We ran r²SCAN on MgCo$_2$In$_5$ in No. 84 and found that its Co–In nearest-neighbor distance is 2.57 Å and its Mg–Co nearest-neighbor distance is 2.65 Å.
When Fe$_2$CoPt$_4$Cu in No. 99 is calculated with r²SCAN, the Co–Pt nearest-neighbor distance is 2.62 Å, the Fe–Pt nearest-neighbor distance is 2.65 Å and the Pt–Cu nearest-neighbor distance is 2.65 Å.
When Y$_2$InAl in No. 123 is calculated with r²SCAN, the Y–Al nearest-neighbor distance is 3.15 Å and the Y–In nearest-neighbor distance is 3.23 Å.
When Ti$_2$VGa in No. 40 is calculated with r²SCAN, the nearest-neighbour spacing d(Ti–Ti) is 2.49 Å, the Ti–V nearest-neighbor distance is 2.49 Å and the Ti–Ga nearest-neighbor distance is 2.76 Å.
We ran r2SCAN+rVV10 on C$_{15}$H$_{15}$CuN$_2$O$_6$P in No. 2 and found that its H–O nearest-neighbor distance is 0.98 Å, its H–C nearest-neighbor distance is 1.08 Å, its C–O nearest-neighbor distance is 1.23 Å, its N–C nearest-neighbor distance is 1.33 Å, its nearest-neighbour spacing d(C–C) is 1.36 Å and its P–O nearest-neighbor distance is 1.51 Å.
When Ti$_3$Ta$_2$Mo$_3$ in No. 71 is calculated with r²SCAN, the Ti–Mo nearest-neighbor distance is 2.60 Å and the Ta–Mo nearest-neighbor distance is 2.63 Å.
When Ti$_2$NbMn$_3$ in No. 123 is calculated with r²SCAN, the Ti–Mn nearest-neighbor distance is 2.58 Å and the Nb–Mn nearest-neighbor distance is 2.63 Å.
We ran r²SCAN on Y$_6$MnGe$_2$S$_{14}$ in No. 143 and found that its Ge–S nearest-neighbor distance is 2.19 Å, its Mn–S nearest-neighbor distance is 2.53 Å and its Y–S nearest-neighbor distance is 2.71 Å.
When WNi$_6$Cu in No. 123 is calculated with r²SCAN, the Ni–Cu nearest-neighbor distance is 2.49 Å, the nearest-neighbour spacing d(Ni–Ni) is 2.49 Å and the W–Ni nearest-neighbor distance is 2.50 Å.
When Y$_2$MgAu$_3$ in No. 164 is calculated with r²SCAN, the Mg–Au nearest-neighbor distance is 2.88 Å and the Y–Au nearest-neighbor distance is 2.98 Å.
We ran r2SCAN+rVV10 on CaBi2Cu2O4Se2 in I4/mmm and found that its Bi–O nearest-neighbor distance is 2.17 Å, its Ca–O nearest-neighbor distance is 2.42 Å and its Cu–Se nearest-neighbor distance is 2.43 Å.
We ran r²SCAN on AgMgF$_3$ in No. 62 and found that its Mg–F nearest-neighbor distance is 1.98 Å and its Ag–F nearest-neighbor distance is 2.41 Å.
We ran r²SCAN on NiAuAs$_2$ in No. 164 and found that its Ni–As nearest-neighbor distance is 2.44 Å and its Ni–Au nearest-neighbor distance is 2.66 Å.
When La$_3$MgFe$_8$ in No. 160 is calculated with r²SCAN, the nearest-neighbour spacing d(Fe–Fe) is 2.56 Å, the La–Fe nearest-neighbor distance is 2.94 Å and the Mg–Fe nearest-neighbor distance is 2.99 Å.
We ran r²SCAN on Hf$_4$Rh$_3$Zn in No. 139 and found that its Hf–Rh nearest-neighbor distance is 2.69 Å and its Hf–Zn nearest-neighbor distance is 2.84 Å.
When Rb$_3$K$_2$AtO$_6$ in No. 12 is calculated with r²SCAN, the At–O nearest-neighbor distance is 2.02 Å, the K–O nearest-neighbor distance is 2.74 Å and the Rb–O nearest-neighbor distance is 2.77 Å.
When La$_5$YMg$_6$ in No. 65 is calculated with r²SCAN, the Y–Mg nearest-neighbor distance is 3.34 Å and the La–Mg nearest-neighbor distance is 3.38 Å.
When YTiAs in I4/mmm is calculated with r²SCAN, the Ti–As nearest-neighbor distance is 2.77 Å and the Y–As nearest-neighbor distance is 2.93 Å.
We ran r²SCAN on Mg17Al11Ge in Cm and found that its Al–Ge nearest-neighbor distance is 2.66 Å, its nearest-neighbour spacing d(Al–Al) is 2.67 Å, its Mg–Ge nearest-neighbor distance is 2.84 Å, its Mg–Al nearest-neighbor distance is 2.87 Å and its nearest-neighbour spacing d(Mg–Mg) is 3.02 Å.
We ran r²SCAN on AgVO3 in P21/m and found that its V–O nearest-neighbor distance is 1.66 Å and its Ag–O nearest-neighbor distance is 2.31 Å.
When CsPdCl3 in Ibam is calculated with r2SCAN+rVV10, the Pd–Cl nearest-neighbor distance is 2.28 Å and the Cs–Cl nearest-neighbor distance is 3.49 Å.
We ran r²SCAN on BaSrPdAg in No. 216 and found that its Ba–Ag nearest-neighbor distance is 3.37 Å, its Ba–Pd nearest-neighbor distance is 3.37 Å and its Sr–Pd nearest-neighbor distance is 3.37 Å.
When Mn$_4$ZnInC$_2$ in No. 187 is calculated with r²SCAN, the Mn–C nearest-neighbor distance is 1.99 Å, the Mn–Zn nearest-neighbor distance is 2.70 Å and the Mn–In nearest-neighbor distance is 2.86 Å.
When MnAuAl in No. 194 is calculated with r²SCAN, the Au–Al nearest-neighbor distance is 2.54 Å and the nearest-neighbour spacing d(Mn–Mn) is 2.84 Å.